First-principles data

We ran r²SCAN on Cu2MnFeS4 in I-42m and found that its total magnetic moment is 0.99 μB/formula unit.

We ran r2SCAN+rVV10 on AgSbI4 in P2/c and found that its magnetic moment is 0.00 μB per formula unit.

When CeSF in P4/nmm is calculated with r2SCAN+SOC, the magnetic moment is 0.97 μB/formula unit.

When Sc3PS3 in Pmmm is calculated with r2SCAN+rVV10, the magnetic moment is 0.00 μB/formula unit.

We ran r²SCAN on Rb2W4O13 in P6 and found that its net moment per formula unit is 0.00 μB.

We ran r²SCAN on Rb2CuFeF6 in Fm-3m and found that its total spin moment is 0.00 μB per formula unit.

We ran PBE+D3 on CoPt3 in Pm-3m and found that its net magnetic moment is 2.82 μB per formula unit.

When FePt in Amm2 is calculated with r2SCAN+rVV10 (remark: another spin order may be lower), the net magnetic moment is 3.48 μB per formula unit.

When Nb4B3C2 in Cmcm is calculated with r²SCAN, the total spin moment is 0.00 μB per formula unit.

When Sr3MgZn3 in Cmcm is calculated with r²SCAN, the magnetic moment is 0.34 μB per formula unit.

When Er6C3Te2 in C2/m is calculated with r²SCAN (remark: 4f moments left out; the magnetic order is undecided), the magnetic moment is 1.18 μB/formula unit.

We ran rev-vdW-DF2 on Cr2GaC in P6_3/mmc (remark: in its own antiferromagnetic order) and found that its total magnetic moment is 0.00 μB per formula unit.

We ran r²SCAN on Sr2SbCoO5 in Ima2 and found that its net magnetisation per formula unit is 0.00 μB.

When NiPdAl2 in Fm-3m is calculated with r²SCAN, the total magnetic moment per formula unit is 0.00 μB.

When Li2ReI6 in P-31m is calculated with GGA-PBEsol (remark: not the ground state), the net magnetic moment is 3.00 μB/formula unit.

When VF2 in P4_2/mnm is calculated with WC (remark: other calculations of this phase find no net moment), the net moment per formula unit is 3.0 μB.

We ran r²SCAN on Ba2PtAu in Amm2 and found that its net moment per formula unit is 0.00 μB.

We ran r2SCAN+U on Cr4Sn3(CPO4)(PO4)7 in Cm (remark: the magnetic order is undecided) and found that its net magnetic moment is 14.00 μB/formula unit.

We ran r²SCAN on TiTaSi4 in P6_222 and found that its net moment per formula unit is 0.00 μB.

When CuMnF5 in P21/c is calculated with r²SCAN, the magnetic moment is 0.00 μB/formula unit.

We ran r2SCAN+rVV10 on SrGeO2(OH)2 in Fdd2 and found that its net magnetisation per formula unit is 0.00 μB.

We ran optB86b-vdW on PaSe2Cl in Cmcm and found that its magnetic moment per formula unit is 0.00 μB.

We ran EV93 on Cs2AgFeCl6 in Fm-3m (remark: not the ground state) and found that its total spin moment per formula unit is 5.0 μB.

We ran r²SCAN on MoCoGe in F-43m and found that its total spin moment per formula unit is 0.98 μB.

We ran r²SCAN on Pb2Bi2Fe2ZrTiO12 in C2 (remark: not the ground state) and found that its magnetic moment is 10.0 μB per formula unit.

When ScMnPt2 in P4/mmm is calculated with PBEsol+SOC (remark: other calculations of this phase find no net moment), the magnetic moment is 3.87 μB per formula unit.

When Cs3FeO5 in I4/mcm is calculated with r2SCAN+U (remark: the magnetic order is undecided), the net moment is 1.00 μB/formula unit.

When Co3GeSi2 in Pnma is calculated with r²SCAN, the net moment per formula unit is 0.00 μB.

When NiSnF4 in C2 is calculated with r2SCAN+U+rVV10, the magnetic moment is 0.00 μB per formula unit.

We ran r²SCAN on Cu4Ni3O7 in P1 and found that its net moment is 0.00 μB/formula unit.

We ran r²SCAN on Ni2SiAs in P21/c and found that its total spin moment per formula unit is 0.00 μB.

When 6H-SrMnO3 in P63/mmc is calculated with r2SCAN+U, the magnetic moment per formula unit is 0.00 μB.